Q: What does r2SCAN meta-GGA give for Ca2GaGe3 [Cm, monoclinic]?
A: The lightness (L*) is 78, the CIELAB a* (+ red, − green) is 2, the colour coordinate b* is -2 and the colour coordinate C* (CIELAB) is 2.

Task: estimate the r2SCAN meta-GGA result for BaMg2IrGe [P4/mmm, tetragonal].
Answer: lightness (L*) 71, CIELAB a* (+ red, − green) -1, colour coordinate b* 1 and colour coordinate C* (CIELAB) 1

Q: What does r2SCAN meta-GGA give for CaRhGa [P4/nmm, tetragonal]?
A: The lightness (L*) is 78, the CIELAB a* (+ red, − green) is -1, the colour coordinate b* is 9 and the colour coordinate C* (CIELAB) is 9.

Task: estimate the r2SCAN meta-GGA result for Sc4InSbN2 [P-6m2, hexagonal].
Answer: lightness (L*) 79, CIELAB a* (+ red, − green) 3, colour coordinate b* 15 and colour coordinate C* (CIELAB) 15

Q: What does r2SCAN meta-GGA give for LaAu2GaAl4 [P4/nmm, tetragonal]?
A: The lightness (L*) is 75, the CIELAB a* (+ red, − green) is 0.00, the colour coordinate b* is -2 and the colour coordinate C* (CIELAB) is 2.

Q: What does r2SCAN meta-GGA give for Sc6FeGe2 [P-62m, hexagonal]?
A: The lightness (L*) is 73, the CIELAB a* (+ red, − green) is -2, the colour coordinate b* is 1 and the colour coordinate C* (CIELAB) is 2.

Q: What does r2SCAN meta-GGA give for LaRu2Ge2 [I4/mmm]?
A: The lightness (L*) is 73, the CIELAB a* (+ red, − green) is 4, the colour coordinate b* is 4 and the colour coordinate C* (CIELAB) is 6.

Q: What does r2SCAN meta-GGA give for La2Pt3Ga4Sn [P-4m2, tetragonal]?
A: The lightness (L*) is 77, the CIELAB a* (+ red, − green) is 3, the colour coordinate b* is 2 and the colour coordinate C* (CIELAB) is 3.

Task: estimate the r2SCAN meta-GGA result for PdAgZn14 [P4/mmm].
Answer: lightness (L*) 92, CIELAB a* (+ red, − green) -1, colour coordinate b* 6 and colour coordinate C* (CIELAB) 6

Q: What does r2SCAN meta-GGA give for Ag2Zn6Ga3 [P-1, triclinic]?
A: The lightness (L*) is 91, the CIELAB a* (+ red, − green) is 1, the colour coordinate b* is 1 and the colour coordinate C* (CIELAB) is 1.

Task: estimate the r2SCAN meta-GGA result for Ag4Zn4In [I4/mmm, tetragonal].
Answer: lightness (L*) 90, CIELAB a* (+ red, − green) 1, colour coordinate b* 2 and colour coordinate C* (CIELAB) 2

Q: What does r2SCAN meta-GGA give for Sc3PtZn3Si2 [P-62m, hexagonal]?
A: The lightness (L*) is 75, the CIELAB a* (+ red, − green) is 4, the colour coordinate b* is -1 and the colour coordinate C* (CIELAB) is 4.

Q: What does r2SCAN meta-GGA give for Ti2Cu4Zn3 [P-3m1, trigonal]?
A: The lightness (L*) is 71, the CIELAB a* (+ red, − green) is 4, the colour coordinate b* is 2 and the colour coordinate C* (CIELAB) is 4.

Task: estimate the r2SCAN meta-GGA result for SrPd6As2 [P4/mmm, tetragonal].
Answer: lightness (L*) 79, CIELAB a* (+ red, − green) 1, colour coordinate b* 0.00 and colour coordinate C* (CIELAB) 1

Q: What does r2SCAN meta-GGA give for La3Ag4Sn4 [Immm]?
A: The lightness (L*) is 76, the CIELAB a* (+ red, − green) is 1, the colour coordinate b* is -3 and the colour coordinate C* (CIELAB) is 3.

Q: What does r2SCAN meta-GGA give for LaAu2Si [Cmcm, orthorhombic]?
A: The lightness (L*) is 78, the CIELAB a* (+ red, − green) is -1, the colour coordinate b* is -1 and the colour coordinate C* (CIELAB) is 2.

Task: estimate the r2SCAN meta-GGA result for Ag5F2 [C2/m, monoclinic].
Answer: lightness (L*) 70, CIELAB a* (+ red, − green) 3, colour coordinate b* 9 and colour coordinate C* (CIELAB) 10

Q: What does r2SCAN meta-GGA give for BiPdF6 [Fm-3m]?
A: The lightness (L*) is 37, the CIELAB a* (+ red, − green) is -3, the colour coordinate b* is -18 and the colour coordinate C* (CIELAB) is 18.

Task: estimate the r2SCAN meta-GGA result for Ba2Pd6AsP [R-3m, rhombohedral].
Answer: lightness (L*) 73, CIELAB a* (+ red, − green) 0.00, colour coordinate b* 1 and colour coordinate C* (CIELAB) 1

Task: estimate the r2SCAN+rVV10 result for MgSn3Se4 [R-3m, rhombohedral].
Answer: lightness (L*) 80, CIELAB a* (+ red, − green) -4, colour coordinate b* -2 and colour coordinate C* (CIELAB) 5

Task: estimate the r2SCAN meta-GGA result for Au4Zn3Al [I4/mmm].
Answer: lightness (L*) 87, CIELAB a* (+ red, − green) 1, colour coordinate b* -2 and colour coordinate C* (CIELAB) 2

Task: estimate the r2SCAN meta-GGA result for La5Y2In [Fmm2, orthorhombic].
Answer: lightness (L*) 85, CIELAB a* (+ red, − green) -1, colour coordinate b* 2 and colour coordinate C* (CIELAB) 2

Task: estimate the r2SCAN meta-GGA result for LaCo2Ru [R-3m, rhombohedral].
Answer: lightness (L*) 81, CIELAB a* (+ red, − green) 0.00, colour coordinate b* -1 and colour coordinate C* (CIELAB) 1

Q: What does r2SCAN meta-GGA give for Ti2Fe2Zn [Immm, orthorhombic]?
A: The lightness (L*) is 78, the CIELAB a* (+ red, − green) is 0.00, the colour coordinate b* is 0.00 and the colour coordinate C* (CIELAB) is 0.00.

Q: What does r2SCAN meta-GGA give for MgFe3Rh4 [R-3m, rhombohedral]?
A: The lightness (L*) is 82, the CIELAB a* (+ red, − green) is -1, the colour coordinate b* is -2 and the colour coordinate C* (CIELAB) is 2.

Q: What does r2SCAN meta-GGA give for Hf2V3Pt [R-3m, rhombohedral]?
A: The lightness (L*) is 84, the CIELAB a* (+ red, − green) is -3, the colour coordinate b* is 7 and the colour coordinate C* (CIELAB) is 8.

Q: What does r2SCAN meta-GGA give for Ca3Ni6Cu2Al [R-3m, rhombohedral]?
A: The lightness (L*) is 81, the CIELAB a* (+ red, − green) is 1, the colour coordinate b* is 7 and the colour coordinate C* (CIELAB) is 7.

Q: What does r2SCAN meta-GGA give for Ba2Zn5Si [Cmcm, orthorhombic]?
A: The lightness (L*) is 81, the CIELAB a* (+ red, − green) is 4, the colour coordinate b* is 10 and the colour coordinate C* (CIELAB) is 10.

Q: What does r2SCAN meta-GGA give for Pt15CuZn4 [P4/mmm, tetragonal]?
A: The lightness (L*) is 85, the CIELAB a* (+ red, − green) is -1, the colour coordinate b* is 4 and the colour coordinate C* (CIELAB) is 4.

Task: estimate the r2SCAN meta-GGA result for Y2Ni2Au [Cmmm, orthorhombic].
Answer: lightness (L*) 79, CIELAB a* (+ red, − green) 0.00, colour coordinate b* 4 and colour coordinate C* (CIELAB) 4

Q: What does r2SCAN meta-GGA give for Sr2Au3Ga4Ge [P-4m2, tetragonal]?
A: The lightness (L*) is 82, the CIELAB a* (+ red, − green) is 1, the colour coordinate b* is 7 and the colour coordinate C* (CIELAB) is 7.

Task: estimate the r2SCAN meta-GGA result for Pd4AuSn [C2/m].
Answer: lightness (L*) 81, CIELAB a* (+ red, − green) 0.00, colour coordinate b* 7 and colour coordinate C* (CIELAB) 7